| compound | symmetry | functional | permittivity at 633 nm (ε1) | permittivity at 633 nm (ε2) |
|---|---|---|---|---|
| orthorhombic TiTaSi | Fddd, orthorhombic | r2SCAN | 4.9 | 23 |